formula	symmetry	functional	density [g/cm³]	energy above competing phases [meV/atom]	cohesive energy [eV/atom]	states at Fermi level [per eV per atom]
VGaSi2	No. 136	r2SCAN meta-GGA	4.50	369	4.19	0.38